Simulation summary

ordered Mg₀.₅Zn₀.₅Te (space group Pmc2₁, No. 26) / r2SCAN and r2SCAN+rVV10 / wavenumber of the highest-lying longitudinal polar phonon: 289 cm^-1
Sr₂Rh₃AuBi₄ (space group P-4m2, No. 115) / r2SCAN+rVV10 / mean Sr Bader volume: 20.1 Å³ / mean Rh Bader volume: 23.8 Å³ / mean Au Bader volume: 26.0 Å³ / mean Bi Bader volume: 27.2 Å³
Sr₃Sc₂O₆ (space group I4/mmm, No. 139) / DFT-PBEsol / lowest ω_opt(Γ) (< 0 if imaginary): 63.41 cm^-1 / direction-averaged optical dielectric constant: 4.104 / directionally averaged long-wavelength refractive index: 2.026 / refractive index difference ne − no: -0.013
RbK2GdF6 (space group C2/m) / r2SCAN shifted to the HSE06 gap / zero-frequency electronic refractive index: 1.40 / high-frequency dielectric constant ε∞: 1.95 / n at 589 nm: 1.40 / static electronic birefringence: 0.004 / birefringence at 589 nm: 0.005 / Abbe number (νd): 98